formula  symmetry  theory  plasma frequency [eV]  √⟨v_F²⟩ [×10⁵ m/s]  ρ0 × λ [×10⁻¹⁶ Ω m²]  minimum plasma energy ħω_p [eV]  maximum Drude plasma frequency [eV]  best-axis ρλ [×10⁻¹⁶ Ω m²]
tetragonal RhNiScSi3  I4/mmm  r2SCAN  3.60  4.67  18.3  2.91  3.90  15.4